{"compound": "ZnGaAlO4(110) slab", "space_group": "Imma", "system": "terminated by half a plane of Zn over 2 O", "method": "r2SCAN", "occupied surface-state energy referenced to the valence band top [eV]": 0.58, "empty surface state depth below E_C [eV]": 0.19, "directionally averaged tensile surface stress [N/m]": 1.2}
{"compound": "Gd(SO4)(OH)", "space_group": "P2_1/c", "system": "(001) facet, terminated by O over H, 2 O and S", "method": "r2SCAN", "occupied surface-state energy referenced to the valence band top [eV]": 0.69, "empty surface state depth below E_C [eV]": 0.18, "directionally averaged tensile surface stress [N/m]": 1.6}
{"compound": "Mn(PO4)F", "space_group": "P-1", "system": "(01-1) surface, ending in half a plane of O over P, half a plane of O and 2 O", "method": "r2SCAN+U", "occupied surface-state energy referenced to the valence band top [eV]": 0.34, "directionally averaged tensile surface stress [N/m]": -0.6}
{"compound": "K2In2B2P4O16(OH)2(011) slab", "space_group": "P-1", "system": "terminated by O over K", "method": "r2SCAN", "occupied surface-state energy referenced to the valence band top [eV]": 1.23, "directionally averaged tensile surface stress [N/m]": -0.2}
{"compound": "Mg2CdZnSe4(001) slab", "space_group": "I-42m", "system": "terminated by half a plane of Mg over 2 Se", "method": "r2SCAN+rVV10", "occupied surface-state energy referenced to the valence band top [eV]": 0.74, "directionally averaged tensile surface stress [N/m]": -0.9}
{"compound": "ilmenite-type zinc metagermanate(10-11) slab", "system": "terminated by O over Ge", "method": "r2SCAN", "occupied surface-state energy referenced to the valence band top [eV]": 0.25, "empty surface state depth below E_C [eV]": 0.11, "directionally averaged tensile surface stress [N/m]": 1.1}
{"compound": "xenotime thulium(III) phosphate(101) slab", "system": "terminated by Tm over 2 O", "method": "r2SCAN", "remark": "4f levels left out", "occupied surface-state energy referenced to the valence band top [eV]": 0.40, "empty surface state depth below E_C [eV]": 2.02, "directionally averaged tensile surface stress [N/m]": 0.8}
{"compound": "Zn3Sn2O7(100) slab", "space_group": "Cmc2_1", "system": "terminated by ZnO over O", "method": "r2SCAN", "occupied surface-state energy referenced to the valence band top [eV]": 0.25, "directionally averaged tensile surface stress [N/m]": -0.9}
{"compound": "anhydrous thallium alum(01-12) slab", "space_group": "P-3m1", "system": "terminated by O over O, S, 2 O, O, TlAl, O and S", "method": "r2SCAN", "occupied surface-state energy referenced to the valence band top [eV]": 0.42, "directionally averaged tensile surface stress [N/m]": 0.2}
{"compound": "CaCN2", "space_group": "Pnma", "system": "(100) surface, ending in N over C", "method": "r2SCAN", "occupied surface-state energy referenced to the valence band top [eV]": 0.12, "empty surface state depth below E_C [eV]": 0.14, "directionally averaged tensile surface stress [N/m]": 0.0}
{"compound": "CaZnO2(100) slab", "space_group": "Pnma", "system": "terminated by O over CaZn", "method": "r2SCAN", "occupied surface-state energy referenced to the valence band top [eV]": 1.53, "directionally averaged tensile surface stress [N/m]": -0.5}
{"compound": "TiSn2O6(110) slab", "space_group": "P4_2/mnm", "system": "terminated by 3 O over Ti2Sn4O6", "method": "r2SCAN", "occupied surface-state energy referenced to the valence band top [eV]": 0.40, "empty surface state depth below E_C [eV]": 0.25, "directionally averaged tensile surface stress [N/m]": 0.7}
{"compound": "BiHP4O12(001) slab", "space_group": "P-1", "system": "terminated by O over O and PO", "method": "r2SCAN", "occupied surface-state energy referenced to the valence band top [eV]": 0.46, "empty surface state depth below E_C [eV]": 0.52, "directionally averaged tensile surface stress [N/m]": 0.3}
{"compound": "gamma-tantalum oxide nitride(010) slab", "system": "terminated by TaON over TaON", "method": "r2SCAN", "occupied surface-state energy referenced to the valence band top [eV]": 0.65, "directionally averaged tensile surface stress [N/m]": 3.0}
{"compound": "Ca(H2SO4)2(HSO4)2", "space_group": "P-1", "system": "(011) surface, ending in O (out of SO3) over H, SO2 (out of SO3) and O", "method": "r2SCAN+rVV10", "occupied surface-state energy referenced to the valence band top [eV]": 0.64, "directionally averaged tensile surface stress [N/m]": 0.1}
{"compound": "SrCaLaBiO6(010) slab", "space_group": "Pc", "system": "terminated by O over O and LaO", "method": "r2SCAN", "occupied surface-state energy referenced to the valence band top [eV]": 0.66, "empty surface state depth below E_C [eV]": 0.49, "directionally averaged tensile surface stress [N/m]": 0.2}